Simulation summary

* CsMnCl3·2H2O [Pcca]: r²SCAN+SOC MAE density 0.015 MJ/m³
* PbCu2O2 [I41/amd]: r²SCAN ρ_calc 8.103 g/cm3, mean nearest-neighbour (NN) spacing 1.968 angstrom, unit-cell parameter a 5.500 angstrom, cell parameter along the c axis 9.926 angstrom, average of the 6 shortest interatomic distances from the Pb site 2.671 angstrom
* Ba8Zn [Fmmm]: r²SCAN E above hull 83 meV per atom, E_coh per atom 1.94 eV per atom, ρ_calc 3.58 g/cm3
* Cu2PtNiAl4 [Fmm2]: HSE calculated VBM–CBM gap 0.0 eV